r2SCAN gives As2 Ge1 (space group #113) a shear elastic modulus of 22 GPa and an E of 50 GPa.

r2SCAN predicts that Cu2 Yb1 (space group #74) has a shear elastic modulus of 33.2 GPa, an E of 87.2 GPa, a ν of 0.31, a mass per unit volume of 9.57 g/cc, a bulk modulus −V(∂P/∂V) of 77.2 GPa and a universal anisotropy index A^U of 0.23.